ordered Sn0.375Ge0.625Se [Cm]
functional: rev-vdW-DF2
volume of the unit cell: 799.4 Å³
number of atoms in the cell: 32

ThZn2 [P6/mmm]
functional: PET-MAD-S 1.6 (machine-learned potential)
unit-cell volume: 64.59 Å³
number of atoms in the cell: 3
volume per atom: 21.53 Å³